Computed values

At the r2SCAN level, Cr3V5 [P4/mmm] shows an energy above hull (E_hull) of 20 meV per atom, a crystal binding energy relative to isolated atoms of 4.21 eV/atom, a DOS(EF) of 0.99 per eV per atom, an unenhanced Sommerfeld coefficient γ of 18.72 mJ/(mol K²) and a density ρ of 6.75 g cm⁻³.
According to PBEsol, HfNb3CN3 [Pm-3m] has a lowest optical phonon frequency at Γ (imaginary shown as negative) of 133.4 cm⁻¹, a directionally averaged linear coefficient of thermal expansion (CTE) at room temperature of 7.373 ppm/°C, a macroscopic Grüneisen parameter at room temperature of 2.345, an isobaric heat capacity at room temperature of 160.08 J/(mol K) and a S at 298.15 K of 178.40 J/(mol K).